SrHgTl2 (space group Cmcm) was studied in r²SCAN, where its unit cell volume (16 atoms) equals 473.9 Å³.
Within MACE-MPA-0 (machine-learned potential), Pt2Ag (space group I41/amd) is found to have a unit cell volume (Z = 4) of 208.4 Å³.
CoIn6Bi2 (space group P-62m) was studied in PBEsol, where its unit cell volume equals 222.3 Å³ and its number of atoms in the cell equals 9.
Rb2MoF8 (space group Pnma) was studied in r2SCAN+rVV10, where its unit cell volume equals 658.7 Å³ and its number of formula units Z equals 4.
Within r²SCAN, Sc4Ru3Ag (space group R-3m) is found to have a unit cell volume (hexagonal axes) of 407.5 Å³, a number of formula units Z of 3 and a volume per atom of 16.98 Å³.
Tl3GeTe3 (space group P-1) was studied in r2SCAN+rVV10, where its unit cell volume (28 atoms) equals 952.0 Å³ and its volume per atom equals 34.00 Å³.
Within r²SCAN, Ta2O5 (space group Cm) is found to have a unit cell volume (Z = 6) of 536.8 Å³.
Within PET-OMAD-S (machine-learned potential), NaCl-type LaAs is found to have a unit cell volume of 231.3 Å³ and a number of atoms in the cell of 8.
Within LDA, Ti7Mo (space group P4/mmm) is found to have a unit cell volume (8 atoms) of 124.9 Å³.
ordered Cd0.4Zn0.6S (space group R3m) was studied in PBE, where its unit cell volume (hexagonal axes) equals 679.2 Å³ and its number of atoms in the cell equals 30.
double perovskite Ba2EuNbO6 (space group I4/m) was studied in r²SCAN, where its unit cell volume (Z = 2) equals 309.0 Å³.
Mn3SnC (space group Pm-3m) was studied in r²SCAN, where its unit cell volume equals 68.50 Å³ and its number of atoms in the cell equals 5.
Within MACE-MPA-0 (machine-learned potential), CoRu2Ni2Si10 (space group Imm2) is found to have a unit cell volume of 422.4 Å³ and a number of atoms in the cell of 30.
ZnCoGeO4 (space group Cmcm) was studied in r2SCAN+U, where its unit cell volume equals 309.1 Å³ and its number of formula units Z equals 4.
Within PBE0, ScZn3GaS6 (space group R3m) is found to have a unit cell volume (hexagonal axes, Z = 3) of 673.8 Å³.
Ba3In2O5Cl2 (space group I4/mmm) was studied in PBEsol, where its unit cell volume (24 atoms) equals 444.3 Å³ and its volume per atom equals 18.51 Å³.
KAlO2 (space group P41212) was studied in r2SCAN+D3(BJ)-ATM, where its unit cell volume equals 231.6 Å³ and its number of formula units Z equals 4.
Within PBEsol, A15 V3Rh is found to have a unit cell volume (Z = 2) of 105.1 Å³.
Within r²SCAN, Na2BeF4 (space group P21/c) is found to have a unit cell volume (Z = 4) of 338.2 Å³.
Within AM05, MgGeAs2 (space group P3m1) is found to have a unit cell volume (4 atoms) of 103.9 Å³.
CaGa4 (space group C2/m) was studied in r²SCAN, where its unit cell volume (10 atoms) equals 198.4 Å³.
Within r2SCAN+U, Ag2Fe3O2F7 (space group Ima2) is found to have a unit cell volume (56 atoms) of 714.0 Å³ and a volume per atom of 12.75 Å³.
Within r²SCAN, GaAl3N3Sb (space group Cm) is found to have a unit cell volume of 253.3 Å³ and a number of formula units Z of 2.
ZrPt2S2Se4 (space group C2/m) was studied in r2SCAN+D3(BJ), where its unit cell volume (18 atoms) equals 395.0 Å³.
Ru3Co2 (space group I4/mmm) was studied in PBEsol, where its unit cell volume (Z = 2) equals 121.7 Å³ and its volume per atom equals 12.17 Å³.
CuNiO2 (space group I4122) was studied in HSE06, where its unit cell volume (16 atoms) equals 164.0 Å³.
AgAu2PSe4 (space group I-42m) was studied in r²SCAN, where its unit cell volume equals 394.9 Å³ and its number of atoms in the cell equals 16.
Within PBEsol, NbCu3 (space group Pm-3m) is found to have a unit cell volume (Z = 1) of 53.65 Å³ and a volume per atom of 13.41 Å³.
ThCoSi3 (space group I4mm) was studied in r²SCAN, where its unit cell volume (Z = 2) equals 163.3 Å³.
YCuS2O8 (space group Amm2) was studied in MACE-MPA-0 (machine-learned potential) (remark: doubtful: it relaxed to a cell whose proportions differ from the given one's by over 8%), where its unit cell volume equals 361.0 Å³ and its number of atoms in the cell equals 24.
Within MACE-MPA-0 (machine-learned potential), Cr2Ru (space group Fd-3m) is found to have a unit cell volume (Z = 8) of 299.4 Å³.
Within PBEsol, CoIrGe2 (space group Pmn21) is found to have a unit cell volume of 113.9 Å³ and a number of atoms in the cell of 8.